Simulation summary

Compound & Symmetry & Functional & Remark & Result \\
\hline
monoclinic GeSi₂As₃ & C2/m & HSE06+SOC & - & undoped conductivity over relaxation time (best conducting, 600 K) 7.7e-05 ×10¹⁸ per Ω m s; undoped conductivity over relaxation time (best conducting, 900 K) 0.0068 ×10¹⁸ per Ω m s; undoped conductivity over relaxation time (second, 600 K) 6.2e-05 ×10¹⁸ per Ω m s; undoped conductivity over relaxation time (second, 900 K) 0.0060 ×10¹⁸ per Ω m s; undoped conductivity over relaxation time (third, 600 K) 4.5e-05 ×10¹⁸ per Ω m s; undoped conductivity over relaxation time (third, 900 K) 0.0040 ×10¹⁸ per Ω m s \\
monoclinic TeSe₂ & P2₁ & HSE06+SOC & - & undoped conductivity over relaxation time (600 K) 3.7e-05 ×10¹⁸ per Ω m s; undoped conductivity over relaxation time (900 K) 0.0044 ×10¹⁸ per Ω m s \\
Ta3S2 & Aem2 & r2SCAN+SOC & The undoped crystal's own electrons and holes change the coefficient by 10 μV/K or more up to 10²⁰ per cm³ at 300 K, up to 10²⁰ at 600 K and up to 10²¹ at 900 K, and the second set's often at heavier doping and lower temperature too. Those values hang on the overlap, and on giving electrons and holes the same relaxation time. r2SCAN can close a real gap. HSE06 gives these bands no gap & undoped conductivity over relaxation time (300 K) 5.6 ×10¹⁸ per Ω m s; undoped conductivity over relaxation time (600 K) 8.9 ×10¹⁸ per Ω m s; undoped conductivity over relaxation time (900 K) 12 ×10¹⁸ per Ω m s \\
trigonal NiSrTeO₆ & P312 & r2SCAN+U+SOC & The holes are so heavy that they may hop rather than move in bands, which the calculation assumes & undoped conductivity over relaxation time (a, 900 K) 9.1e-05 ×10¹⁸ per Ω m s; undoped conductivity over relaxation time (c, 900 K) 5.3e-05 ×10¹⁸ per Ω m s \\
monoclinic HfCu₂Te₃ & C2/m & HSE06+SOC & - & undoped conductivity over relaxation time (third, 300 K) 0.00029 ×10¹⁸ per Ω m s; undoped conductivity over relaxation time (third, 600 K) 0.039 ×10¹⁸ per Ω m s; undoped conductivity over relaxation time (third, 900 K) 0.24 ×10¹⁸ per Ω m s \\
Ag2MgSiSe4 & I-42m & r2SCAN+SOC & - & undoped conductivity over relaxation time (a, 900 K) 0.0039 ×10¹⁸ per Ω m s; undoped conductivity over relaxation time (c, 900 K) 0.0031 ×10¹⁸ per Ω m s \\
monoclinic Ba₂SiP₂ & P2₁/c & r2SCAN+SOC & The undoped crystal's own electrons and holes change the coefficient by 10 μV/K or more up to 10¹⁸ per cm³ at 600 K and up to 10¹⁹ at 900 K, and the second set's often at heavier doping and lower temperature too. Those values, of which some even have their sign reversed, hang on the gap, and on giving electrons and holes the same relaxation time. r2SCAN usually makes a gap too narrow. HSE06 gives these bands a gap of 0.80 eV & undoped conductivity over relaxation time (best conducting, 300 K) 5.2e-05 ×10¹⁸ per Ω m s; undoped conductivity over relaxation time (best conducting, 600 K) 0.031 ×10¹⁸ per Ω m s; undoped conductivity over relaxation time (best conducting, 900 K) 0.36 ×10¹⁸ per Ω m s; undoped conductivity over relaxation time (second, 300 K) 3.6e-05 ×10¹⁸ per Ω m s; undoped conductivity over relaxation time (second, 600 K) 0.020 ×10¹⁸ per Ω m s; undoped conductivity over relaxation time (second, 900 K) 0.20 ×10¹⁸ per Ω m s \\
tetragonal CrAg₆SiO₈ & I4₁/amd & r2SCAN+SOC & The undoped crystal's own electrons and holes change the coefficient by 10 μV/K or more up to 10²⁰ per cm³ at 300 K, up to 10²⁰ at 600 K and up to 10²¹ at 900 K, and the second set's often at heavier doping and lower temperature too. Those values, of which some even have their sign reversed, hang on the gap, and on giving electrons and holes the same relaxation time. r2SCAN can close a real gap. HSE06 gives these bands a gap of 0.68 eV & undoped conductivity over relaxation time (a, 300 K) 3.1 ×10¹⁸ per Ω m s; undoped conductivity over relaxation time (a, 600 K) 5.5 ×10¹⁸ per Ω m s; undoped conductivity over relaxation time (a, 900 K) 8.0 ×10¹⁸ per Ω m s; undoped conductivity over relaxation time (c, 300 K) 4.1 ×10¹⁸ per Ω m s; undoped conductivity over relaxation time (c, 600 K) 7.0 ×10¹⁸ per Ω m s; undoped conductivity over relaxation time (c, 900 K) 10 ×10¹⁸ per Ω m s \\
1T-TiS2 & P-3m1 & r2SCAN+SOC & The undoped crystal's own electrons and holes change the coefficient by 10 μV/K or more up to 10¹⁹ per cm³ at 300 K, up to 10²⁰ at 600 K and up to 10²⁰ at 900 K, and the second set's often at heavier doping and lower temperature too. Those values hang on the gap, and on giving electrons and holes the same relaxation time. r2SCAN usually makes a gap too narrow. HSE06 gives these bands a gap of 0.57 eV & undoped conductivity over relaxation time (a, 300 K) 0.61 ×10¹⁸ per Ω m s; undoped conductivity over relaxation time (a, 600 K) 4.6 ×10¹⁸ per Ω m s; undoped conductivity over relaxation time (a, 900 K) 12 ×10¹⁸ per Ω m s; undoped conductivity over relaxation time (c, 300 K) 0.10 ×10¹⁸ per Ω m s; undoped conductivity over relaxation time (c, 600 K) 1.5 ×10¹⁸ per Ω m s; undoped conductivity over relaxation time (c, 900 K) 5.3 ×10¹⁸ per Ω m s \\
monoclinic Ag₂Y₂TeSe₃ & Cm & r2SCAN+SOC & - & undoped conductivity over relaxation time (600 K) 8.7e-05 ×10¹⁸ per Ω m s; undoped conductivity over relaxation time (900 K) 0.0053 ×10¹⁸ per Ω m s \\
CuNb13O33 & C2/m & r2SCAN+SOC & The undoped crystal's own electrons and holes change the coefficient by 10 μV/K or more up to 10¹⁹ per cm³ at 900 K, and the second set's often at heavier doping and lower temperature too. Those values, of which some even have their sign reversed, hang on the gap, and on giving electrons and holes the same relaxation time. r2SCAN usually makes a gap too narrow. HSE06 gives these bands a gap of 1.95 eV; The holes are so heavy that they may hop rather than move in bands, which the calculation assumes & undoped conductivity over relaxation time (best conducting, 600 K) 0.0011 ×10¹⁸ per Ω m s; undoped conductivity over relaxation time (best conducting, 900 K) 0.037 ×10¹⁸ per Ω m s; undoped conductivity over relaxation time (second, 600 K) 0.00031 ×10¹⁸ per Ω m s; undoped conductivity over relaxation time (second, 900 K) 0.0077 ×10¹⁸ per Ω m s; undoped conductivity over relaxation time (third, 600 K) 3.5e-06 ×10¹⁸ per Ω m s; undoped conductivity over relaxation time (third, 900 K) 0.00040 ×10¹⁸ per Ω m s \\
MgHg2S3 & Imm2 & r2SCAN+SOC & The undoped crystal's own electrons and holes change the coefficient by 10 μV/K or more up to 10¹⁸ per cm³ at 900 K, and the second set's often at heavier doping and lower temperature too. Those values hang on the gap, and on giving electrons and holes the same relaxation time. r2SCAN usually makes a gap too narrow. HSE06 gives these bands a gap of 1.53 eV & undoped conductivity over relaxation time (a, 600 K) 0.00055 ×10¹⁸ per Ω m s; undoped conductivity over relaxation time (a, 900 K) 0.023 ×10¹⁸ per Ω m s; undoped conductivity over relaxation time (b, 600 K) 0.00038 ×10¹⁸ per Ω m s; undoped conductivity over relaxation time (b, 900 K) 0.016 ×10¹⁸ per Ω m s; undoped conductivity over relaxation time (c, 600 K) 0.00040 ×10¹⁸ per Ω m s; undoped conductivity over relaxation time (c, 900 K) 0.017 ×10¹⁸ per Ω m s \\
Ga4BiAs3 & Amm2 & r2SCAN+SOC & The undoped crystal's own electrons and holes change the coefficient by 10 μV/K or more up to 10¹⁹ per cm³ at 300 K, up to 10²⁰ at 600 K and up to 10²⁰ at 900 K, and the second set's often at heavier doping and lower temperature too. Those values, of which some even have their sign reversed, hang on the overlap, and on giving electrons and holes the same relaxation time. r2SCAN can close a real gap. HSE06 gives these bands a gap of 0.04 eV & undoped conductivity over relaxation time (a, 300 K) 3.2 ×10¹⁸ per Ω m s; undoped conductivity over relaxation time (a, 600 K) 6.8 ×10¹⁸ per Ω m s; undoped conductivity over relaxation time (a, 900 K) 12 ×10¹⁸ per Ω m s; undoped conductivity over relaxation time (b, 300 K) 1.5 ×10¹⁸ per Ω m s; undoped conductivity over relaxation time (b, 600 K) 3.4 ×10¹⁸ per Ω m s; undoped conductivity over relaxation time (b, 900 K) 5.9 ×10¹⁸ per Ω m s \\
monoclinic Ru₂As₃P & Pm & HSE06+SOC & - & undoped conductivity over relaxation time (600 K) 0.0018 ×10¹⁸ per Ω m s; undoped conductivity over relaxation time (900 K) 0.054 ×10¹⁸ per Ω m s \\
SrCaAgBi & F-43m & r2SCAN+SOC & The undoped crystal's own electrons and holes change the coefficient by 10 μV/K or more up to 10¹⁹ per cm³ at 300 K, up to 10²⁰ at 600 K and up to 10²⁰ at 900 K, and the second set's often at heavier doping and lower temperature too. Those values, of which some even have their sign reversed, hang on the gap, and on giving electrons and holes the same relaxation time. r2SCAN usually makes a gap too narrow. HSE06 gives these bands a gap of 0.05 eV & undoped conductivity over relaxation time (300 K) 3.4 ×10¹⁸ per Ω m s; undoped conductivity over relaxation time (600 K) 14 ×10¹⁸ per Ω m s; undoped conductivity over relaxation time (900 K) 30 ×10¹⁸ per Ω m s \\
In5As3Se3 & Pmm2 & r2SCAN+SOC & The undoped crystal's own electrons and holes change the coefficient by 10 μV/K or more up to 10¹⁹ per cm³ at 600 K and up to 10¹⁹ at 900 K, and the second set's often at heavier doping and lower temperature too. Those values, of which some even have their sign reversed, hang on the gap, and on giving electrons and holes the same relaxation time. r2SCAN usually makes a gap too narrow. HSE06 gives these bands a gap of 0.85 eV & undoped conductivity over relaxation time (a, 300 K) 0.00080 ×10¹⁸ per Ω m s; undoped conductivity over relaxation time (a, 600 K) 0.11 ×10¹⁸ per Ω m s; undoped conductivity over relaxation time (a, 900 K) 0.65 ×10¹⁸ per Ω m s; undoped conductivity over relaxation time (b, 300 K) 0.00056 ×10¹⁸ per Ω m s; undoped conductivity over relaxation time (b, 600 K) 0.078 ×10¹⁸ per Ω m s; undoped conductivity over relaxation time (b, 900 K) 0.46 ×10¹⁸ per Ω m s \\